First-principles data

formula  space group  functional  result
AsGa$_8$NP$_4$Sb$_2$  #8  DFT (PBEsol)  cell volume V (Z = 2) 672.3 Å³
zinc-blende indium(III) phosphide  #216  r2SCAN+D3(BJ)  unit cell volume 203.1 Å³; number of formula units Z 4
HgO$_2$Zn  #156  MACE-MPA-0 (machine-learned potential)  volume of the unit cell (12 atoms) 181.6 Å³
AsGaSi  #19  r2SCANh  conventional cell volume (12 atoms) 238.0 Å³
AlN$_6$Sc$_4$Y  #47  DFT-LDA  volume of the unit cell (Z = 1) 132.2 Å³
NaSbSe2  C2/c  r2SCAN+rVV10  unit cell volume 424.0 Å³; number of formula units Z 4
YNiB  P63/mmc  DFT (PBE)  unit cell volume 89.04 Å³; number of atoms in the cell 6
MgSiF$_6$ (magnesium fluorosilicate)  #225  DFT-LDA  volume of the conventional unit cell 377.4 Å³; number of formula units Z 4
HfN$_2$Zr  #187  MACE-MPA-0 (machine-learned potential)  volume of the conventional unit cell (4 atoms) 47.83 Å³; volume per atom 11.96 Å³
AsIn$_2$N  #115  revPBE+D3(BJ)  volume of the conventional unit cell (Z = 1) 85.83 Å³
F$_6$Na$_2$O$_{16}$SiW$_4$Zn$_4$  #2  r2SCANh  unit cell volume (33 atoms) 372.2 Å³
O$_6$Pb$_2$ReTi  #2  HSE06 hybrid DFT  volume of the conventional unit cell 123.9 Å³; number of atoms in the cell 10
Ca2Y2AgAuTe6  Amm2  PET-OMat-S+D3(BJ) (machine-learned potential)  unit cell volume 671.9 Å³; number of formula units Z 2; volume per atom 28.00 Å³
A15 GeV$_3$  -  r2SCAN meta-GGA  unit cell volume (8 atoms) 106.2 Å³; volume per atom 13.27 Å³
dhcp Co  P63/mmc  DFT (PBEsol)  unit cell volume (4 atoms) 41.37 Å³
Cl$_6$CsHgSb  #149  PET-OMat-S (machine-learned potential)  unit cell volume (9 atoms) 335.9 Å³
FeKMn$_3$O$_8$  #8  r2SCAN+U  volume of the conventional unit cell 280.3 Å³; number of formula units Z 2; volume per atom 10.78 Å³
In$_4$SSe$_3$  #6  HSE06+D3(BJ)  unit-cell volume 220.9 Å³; number of formula units Z 1
RbBe4As3  P4/mmm  HSE06 hybrid DFT  volume of the conventional unit cell 143.6 Å³; number of atoms in the cell 8; volume per atom 17.95 Å³
SnTe$_4$W  #74  r2SCAN meta-GGA  cell volume V 782.9 Å³; number of atoms in the cell 24
CsN$_2$V  #227  vdW-DF3-opt2  cell volume V 576.0 Å³; number of formula units Z 8
Au$_2$PdPt$_{12}$  #12  EAM (force field)  unit cell volume 458.9 Å³; number of atoms in the cell 30; volume per atom 15.30 Å³
Li3Sc5W12Si16  P1  DFT (PBEsol)  conventional cell volume 543.6 Å³; number of atoms in the cell 36
MnSb$_2$Yb  #129  r2SCAN meta-GGA  conventional cell volume (8 atoms) 198.2 Å³